DFT results

PET-MAD-S 1.6 (machine-learned potential) predicts that wurtzite ZnTe (space group P63mc) has a conventional cell volume of 114.1 Å³ and a number of atoms in the cell of 4.
r2SCAN predicts that monoclinic AgSr₂Ba₈ (space group C2/m) has a conventional cell volume (22 atoms) of 1342 Å³ and a volume per atom of 60.99 Å³.
PBEsol gives cubic Al₂RhNi (space group Fm3̄m) a unit cell volume (Z = 4) of 201.1 Å³.
r²SCANh gives ilmenite-type VCuO₃ (space group R3̄) a unit cell volume (hexagonal axes, 30 atoms) of 297.0 Å³.
r²SCAN+rVV10 gives trigonal MgPb₂F₆ (space group P3̄) a conventional cell volume (9 atoms) of 118.6 Å³ and a volume per atom of 13.18 Å³.
r2SCAN gives Be2SnGeSb4 (space group I-4) a volume of the conventional unit cell of 428.6 Å³, a number of formula units Z of 2 and a volume per atom of 26.79 Å³.
PBEsol gives orthorhombic EuSr (space group Cmmm) a volume of the conventional unit cell (Z = 2) of 179.8 Å³.
r2SCAN gives rhombohedral LiTlBa₂Mg₄W₂O₂₄P₄ (space group R3) a unit cell volume (hexagonal axes) of 1457 Å³, a number of atoms in the cell of 114 and a volume per atom of 12.78 Å³.
PET-OMat-S (machine-learned potential) gives orthorhombic VTi₃O₈ (space group C222) a volume of the conventional unit cell (24 atoms) of 280.4 Å³ and a volume per atom of 11.68 Å³.
r2SCAN gives tetragonal Pb₃SnNa₄Br₁₂ (space group I4/m) a unit-cell volume of 1474 Å³ and a number of atoms in the cell of 40.
PET-MAD-S 1.6 (machine-learned potential) gives kyanite (Al2SiO5) (space group P-1) a cell volume V of 294.1 Å³, a number of formula units Z of 4 and a volume per atom of 9.191 Å³.
vdW-DF3-opt2 gives CaFeSi2O6 (space group C2/c) a unit-cell volume of 444.4 Å³ and a number of formula units Z of 4.
r²SCAN+D4 gives orthorhombic Bi₃SbS₆ (space group Pmc2₁) a cell volume of 504.6 Å³ and a number of formula units Z of 2.
MACE-MPA-0 (machine-learned potential) gives auricupride (AuCu₃) a volume of the conventional unit cell of 54.39 Å³ and a number of atoms in the cell of 4.
r2SCAN gives orthorhombic CoReB (space group Pnma) a unit cell volume of 117.4 Å³ and a number of atoms in the cell of 12.
r²SCAN+rVV10 predicts that ThSbSe (space group P4/nmm) has a unit cell volume (Z = 2) of 159.4 Å³.
r²SCAN+D3(BJ) gives tetragonal sodium tetrafluoroaurate (space group I4/mcm) a conventional cell volume of 322.6 Å³, a number of atoms in the cell of 24 and a volume per atom of 13.44 Å³.
HSE06 predicts that rhombohedral Hf₂B (space group R3̄m) has a unit cell volume (hexagonal axes, Z = 6) of 294.2 Å³.
PBE gives trigonal PbSi₅C₆ (space group P3m1) a volume of the unit cell of 140.4 Å³ and a number of formula units Z of 1.
r2SCAN predicts that monoclinic Au₂Nb₃Ta₄ (space group C2/m) has a volume of the conventional unit cell of 320.6 Å³, a number of formula units Z of 2 and a volume per atom of 17.81 Å³.
PET-OMAD-S (machine-learned potential) predicts that orthorhombic Al₃B₃N₅Sb (space group Amm2) has a volume of the unit cell of 312.3 Å³, a number of atoms in the cell of 24 and a volume per atom of 13.01 Å³.
GFN1-xTB (tight binding) predicts that tetragonal Y₃Si₆N₁₁ (space group P4bm) has a unit cell volume of 516.4 Å³, a number of atoms in the cell of 40 and a volume per atom of 12.91 Å³.
PBEsol gives tetragonal Hg₃Cu (space group I4/mmm) a unit cell volume of 153.8 Å³ and a number of atoms in the cell of 8.
HSE06+D3 predicts that rhombohedral strontium dithionate (space group R3) has a volume of the conventional unit cell (hexagonal axes) of 512.9 Å³, a number of formula units Z of 3 and a volume per atom of 19.00 Å³.
r²SCAN+U predicts that Ni4(PO4)3 (space group I-42d) has a unit cell volume (Z = 4) of 776.0 Å³.
r²SCAN+rVV10 gives trigonal Ti₂CoCsO₆ (space group P3̄1m) a unit-cell volume of 154.5 Å³ and a number of formula units Z of 1.
BLYP predicts that wilkmanite (Ni3Se4) (space group C2/m) has a unit cell volume (Z = 2) of 263.8 Å³ and a volume per atom of 18.85 Å³.
vdW-DF-cx gives tetragonal Ge₂Si (space group I4̄m2) a volume of the unit cell of 270.9 Å³ and a number of atoms in the cell of 12.
optPBE-vdW gives Na4OBr2 (space group I4/mmm) a cell volume of 308.4 Å³, a number of atoms in the cell of 14 and a volume per atom of 22.03 Å³.
MACE-MPA-0 (machine-learned potential) gives BaPAs (space group P21/m) (remark: doubtful: it relaxed to a cell whose proportions differ from the given one's by over 8%) a volume of the conventional unit cell of 168.8 Å³ and a number of formula units Z of 2.
HISS predicts that cubic Sc₆Mg₂O (space group Fm3̄m) has a cell volume V of 756.7 Å³ and a number of formula units Z of 4.
PBEsol gives Sr2BiSbO6 (space group C2/m) a cell volume (Z = 2) of 294.5 Å³ and a volume per atom of 14.73 Å³.